## tetragonal SrSnO3 (space group I4/mcm)
r²SCAN results
remark: has imaginary modes
most imaginary phonon frequency: -73 cm-1
highest phonon frequency: 772 cm-1

## VSbF<sub>2</sub> (space group C2/m)
r2SCAN+U+rVV10 results
remark: has imaginary modes
most imaginary phonon frequency: -77 cm-1

## BiBa<sub>4</sub>AsO (space group Cmcm)
r2SCAN+rVV10 results
remark: has imaginary modes
most imaginary phonon frequency: -24 cm-1
highest phonon frequency: 368 cm-1

## MgSb<sub>4</sub>Se<sub>7</sub> (space group C2/m)
r2SCAN+rVV10 results
remark: has imaginary modes
most imaginary phonon frequency: -40 cm-1
highest phonon frequency: 298 cm-1
highest longitudinal phonon frequency at gamma: 298 cm-1

## MnInZrF<sub>7</sub> (manganese indium zirconium fluoride) (space group Cmcm)
r2SCAN+U results
remark: has imaginary modes
most imaginary phonon frequency: -66 cm-1
highest phonon frequency: 587 cm-1

## CuMg3O4 (space group Cmmm)
r²SCAN results
remark: has imaginary modes
most imaginary phonon frequency: -117 cm-1
highest phonon frequency: 685 cm-1
highest longitudinal phonon frequency at gamma: 685 cm-1

## ScAuAs<sub>2</sub>O<sub>7</sub> (space group C2)
r²SCAN results
remark: has imaginary modes
most imaginary phonon frequency: -26 cm-1
highest phonon frequency: 964 cm-1
highest longitudinal phonon frequency at gamma: 959 cm-1

## Pt<sub>2</sub>TiS<sub>6</sub> (platinum titanium sulfide) (space group C2/m)
r2SCAN+rVV10 results
remark: has imaginary modes
most imaginary phonon frequency: -170 cm-1
highest phonon frequency: 367 cm-1
highest longitudinal phonon frequency at gamma: 367 cm-1

## Ba<sub>2</sub>TiVS<sub>6</sub> (barium titanium vanadium sulfide) (space group P-3m1)
r²SCAN results
remark: has imaginary modes
most imaginary phonon frequency: -156 cm-1

## BiSc3(BO3)4 (space group R32)
r²SCAN results
remark: has imaginary modes
most imaginary phonon frequency: -63 cm-1
highest phonon frequency: 1402 cm-1
highest longitudinal phonon frequency at gamma: 1402 cm-1

## Ba2FeO4 (space group Pnma)
r2SCAN+U results
remark: has imaginary modes
most imaginary phonon frequency: -25 cm-1
highest phonon frequency: 744 cm-1
highest longitudinal phonon frequency at gamma: 729 cm-1

## FeTaNbO6 (space group P42nm)
r2SCAN+U results
remark: has imaginary modes
most imaginary phonon frequency: -40 cm-1
highest phonon frequency: 875 cm-1

## CdB<sub>2</sub>H<sub>8</sub> (space group P4<sub>2</sub>nm)
r²SCAN results
remark: has imaginary modes
most imaginary phonon frequency: -163 cm-1
highest phonon frequency: 2557 cm-1